Simulation summary

Q: What does LDA give for antifluorite Na2Se?
A: The volume of the conventional unit cell (Z = 4) is 293.4 Å³.

Q: What does r2SCAN give for Li2PdGeO4 (Pnnm)?
A: The volume of the unit cell is 152.5 Å³ and the number of atoms in the cell is 16.